Ca3MgS4 (space group P4/mmm, #123) by r2SCAN+rVV10 -> volume of the unit cell 173.0 Å³, number of atoms in the cell 8
Mg(OH)2·H2O (space group C2, #5) by vdW-DF-cx -> unit-cell volume (16 atoms) 127.7 Å³, volume per atom 7.980 Å³
Mg4CuGaO6 (space group P2/m, #10) by PBEsol -> volume of the conventional unit cell 115.1 Å³, number of atoms in the cell 12
LaSeS (space group P4bm) by r2SCAN -> volume of the unit cell 589.9 Å³, number of formula units Z 8, volume per atom 24.58 Å³
Ba3HfZr2O9 (space group P4/mmm) by PBE -> volume of the conventional unit cell (15 atoms) 226.2 Å³, volume per atom 15.08 Å³
InGa3B4O12 (space group R32, #155) by MACE-MPA-0+D3(BJ) (machine-learned potential) -> conventional cell volume (hexagonal axes) 576.4 Å³, number of formula units Z 3
WCuSi (space group P2/c, #13) by r2SCAN -> cell volume V 957.6 Å³, number of formula units Z 24
YbI2 (space group P-3m1, #164) by r2SCAN+rVV10 -> conventional cell volume 117.2 Å³, number of formula units Z 1
ScSbSeTe2 (space group Imm2) by PET-OMat-S (machine-learned potential) -> unit cell volume 581.6 Å³, number of atoms in the cell 20
Ga2NP (space group P-4m2, #115) by PET-OMAD-S (machine-learned potential) -> volume of the conventional unit cell (Z = 1) 61.41 Å³
ZnRh2Se4 (space group Fd-3m) by r2SCAN -> conventional cell volume 1142 Å³, number of formula units Z 8
BiSbCl (space group Cm, #8) by PBE+D3(BJ) -> unit cell volume (Z = 8) 733.2 Å³